Computed values

Ti2Pd3/InGaAs2 (001) contact; r2SCAN; interfacial energy per unit area (γ_int): 0.33 J/m^2
trigonal KLiSeCl6 (P312, trigonal); r2SCAN+rVV10 shifted to the HSE06 gap; long-wavelength index of refraction: 2.03; optical permittivity ε_opt: 4.12; 589 nm refractive index: 2.15; Δn(λ → ∞): 0.029; birefringence Δn at 589 nm: 0.043; Abbe number: 11